First-principles data

According to r2SCAN, amorphous Fe56Co20Zr13B11 alloy (remark: a learned potential made the glass) has a harmonic specific heat at 100 K of 0.229 J/(g K), a harmonic specific heat at 150 K of 0.311 J/(g K), a harmonic specific heat at 200 K of 0.356 J/(g K), a harmonic specific heat at 250 K of 0.382 J/(g K), a harmonic specific heat at 300 K of 0.398 J/(g K) and a harmonic specific heat at 400 K of 0.417 J/(g K). According to r2SCAN+rVV10, a-(HfO2)0.633(TiO2)0.256(La2O3)0.111 (remark: a learned potential made the glass) has a harmonic specific heat at 100 K of 0.137 J/(g K), a harmonic specific heat at 150 K of 0.205 J/(g K), a harmonic specific heat at 200 K of 0.257 J/(g K), a harmonic specific heat at 250 K of 0.295 J/(g K), a harmonic specific heat at 300 K of 0.324 J/(g K) and a harmonic specific heat at 400 K of 0.359 J/(g K). At the r2SCAN+rVV10 level, amorphous B53N26Si21 at 2.115 g/cm³ (remark: a learned potential made the glass) shows a harmonic specific heat at 500 K of 1.24 J/(g K) and a harmonic specific heat at 600 K of 1.33 J/(g K). At the r2SCAN+rVV10 level, a-Si0.58Y0.37Al0.05O0.822N0.646 (remark: a learned potential made the glass) shows a harmonic specific heat at 500 K of 0.697 J/(g K) and a harmonic specific heat at 600 K of 0.735 J/(g K). At the r2SCAN+rVV10 level, a-(B2O3)0.56(Al2O3)0.164(SiO2)0.172(MgO)0.103 (remark: a learned potential made the glass) shows a harmonic specific heat at 500 K of 1.14 J/(g K) and a harmonic specific heat at 600 K of 1.23 J/(g K). According to r2SCAN+rVV10, a-Si11B26C54N9 (at.%, density 2.165 g/cm³) (remark: a learned potential made the glass) has a harmonic specific heat at 500 K of 1.27 J/(g K) and a harmonic specific heat at 600 K of 1.40 J/(g K). According to r2SCAN+rVV10, a-(Al2O3)0.739(HfO2)0.261 (remark: a learned potential made the glass) has a harmonic specific heat at 100 K of 0.172 J/(g K), a harmonic specific heat at 150 K of 0.297 J/(g K), a harmonic specific heat at 200 K of 0.406 J/(g K), a harmonic specific heat at 250 K of 0.496 J/(g K), a harmonic specific heat at 300 K of 0.567 J/(g K) and a harmonic specific heat at 400 K of 0.663 J/(g K). According to r2SCAN+rVV10, a-(HfO2)0.705(TiO2)0.242(Nb2O5)0.053 (remark: a learned potential made the glass) has a harmonic specific heat at 500 K of 0.391 J/(g K) and a harmonic specific heat at 600 K of 0.404 J/(g K). At the r2SCAN+rVV10 level, a-(Al2O3)0.481(TiO2)0.281(SrO)0.237 (remark: a learned potential made the glass) shows a harmonic specific heat at 500 K of 0.825 J/(g K) and a harmonic specific heat at 600 K of 0.863 J/(g K). At the r2SCAN+rVV10 level, a-Ge8Sb39Te53 (remark: a learned potential made the glass) shows a harmonic specific heat at 100 K of 0.173 J/(g K), a harmonic specific heat at 150 K of 0.190 J/(g K), a harmonic specific heat at 200 K of 0.197 J/(g K), a harmonic specific heat at 250 K of 0.200 J/(g K), a harmonic specific heat at 300 K of 0.202 J/(g K) and a harmonic specific heat at 400 K of 0.204 J/(g K). According to r2SCAN+rVV10, a-In15Sb5Se80 (remark: a learned potential made the glass) has a harmonic specific heat at 500 K of 0.284 J/(g K) and a harmonic specific heat at 600 K of 0.285 J/(g K). At the r2SCAN+rVV10 level, amorphous Si87Al13 oxynitride with 43% N (remark: a learned potential made the glass) shows a harmonic specific heat at 100 K of 0.206 J/(g K), a harmonic specific heat at 150 K of 0.360 J/(g K), a harmonic specific heat at 200 K of 0.497 J/(g K), a harmonic specific heat at 250 K of 0.616 J/(g K), a harmonic specific heat at 300 K of 0.716 J/(g K) and a harmonic specific heat at 400 K of 0.867 J/(g K). At the r2SCAN+rVV10 level, amorphous Al55Si29Na16 oxide (remark: a learned potential made the glass) shows a harmonic specific heat at 100 K of 0.279 J/(g K), a harmonic specific heat at 150 K of 0.446 J/(g K), a harmonic specific heat at 200 K of 0.586 J/(g K), a harmonic specific heat at 250 K of 0.700 J/(g K), a harmonic specific heat at 300 K of 0.793 J/(g K) and a harmonic specific heat at 400 K of 0.925 J/(g K). According to r2SCAN+rVV10, amorphous Zn59In41 oxide (remark: a learned potential made the glass) has a harmonic specific heat at 100 K of 0.200 J/(g K), a harmonic specific heat at 150 K of 0.284 J/(g K), a harmonic specific heat at 200 K of 0.347 J/(g K), a harmonic specific heat at 250 K of 0.391 J/(g K), a harmonic specific heat at 300 K of 0.423 J/(g K) and a harmonic specific heat at 400 K of 0.461 J/(g K). At the r2SCAN+rVV10 level, a-Si32C63H5 (at.%, density 2.841 g/cm³) (remark: a learned potential made the glass) shows a harmonic specific heat at 500 K of 1.09 J/(g K) and a harmonic specific heat at 600 K of 1.18 J/(g K). According to r2SCAN+rVV10, a-Ge5Si7Te61Se27 (remark: a learned potential made the glass) has a harmonic specific heat at 500 K of 0.234 J/(g K) and a harmonic specific heat at 600 K of 0.235 J/(g K). According to r2SCAN+rVV10, a-Ge26Te16S58 (remark: a learned potential made the glass) has a harmonic specific heat at 100 K of 0.238 J/(g K), a harmonic specific heat at 150 K of 0.303 J/(g K), a harmonic specific heat at 200 K of 0.345 J/(g K), a harmonic specific heat at 250 K of 0.370 J/(g K), a harmonic specific heat at 300 K of 0.386 J/(g K) and a harmonic specific heat at 400 K of 0.404 J/(g K). According to r2SCAN+rVV10, a-Al40O60 (at.%) (remark: a learned potential made the glass) has a harmonic specific heat at 500 K of 1.01 J/(g K) and a harmonic specific heat at 600 K of 1.07 J/(g K). At the r2SCAN+rVV10 level, amorphous Si66Ca34 oxynitride with 26% N (remark: a learned potential made the glass) shows a harmonic specific heat at 100 K of 0.263 J/(g K), a harmonic specific heat at 150 K of 0.414 J/(g K), a harmonic specific heat at 200 K of 0.537 J/(g K), a harmonic specific heat at 250 K of 0.636 J/(g K), a harmonic specific heat at 300 K of 0.718 J/(g K) and a harmonic specific heat at 400 K of 0.837 J/(g K). According to r2SCAN+rVV10, a-(ZrO2)0.521(TiO2)0.438(La2O3)0.042 (remark: a learned potential made the glass) has a harmonic specific heat at 100 K of 0.193 J/(g K), a harmonic specific heat at 150 K of 0.307 J/(g K), a harmonic specific heat at 200 K of 0.397 J/(g K), a harmonic specific heat at 250 K of 0.463 J/(g K), a harmonic specific heat at 300 K of 0.511 J/(g K) and a harmonic specific heat at 400 K of 0.573 J/(g K). At the r2SCAN+rVV10 level, a-(HfO2)0.649(La2O3)0.196(Al2O3)0.155 (remark: a learned potential made the glass) shows a harmonic specific heat at 100 K of 0.140 J/(g K), a harmonic specific heat at 150 K of 0.206 J/(g K), a harmonic specific heat at 200 K of 0.257 J/(g K), a harmonic specific heat at 250 K of 0.296 J/(g K), a harmonic specific heat at 300 K of 0.324 J/(g K) and a harmonic specific heat at 400 K of 0.360 J/(g K). At the r2SCAN+rVV10 level, a-(SnO2)0.468(ZnO)0.319(SiO2)0.149(In2O3)0.064 (remark: a learned potential made the glass) shows a harmonic specific heat at 100 K of 0.183 J/(g K), a harmonic specific heat at 150 K of 0.268 J/(g K), a harmonic specific heat at 200 K of 0.335 J/(g K), a harmonic specific heat at 250 K of 0.385 J/(g K), a harmonic specific heat at 300 K of 0.423 J/(g K) and a harmonic specific heat at 400 K of 0.473 J/(g K).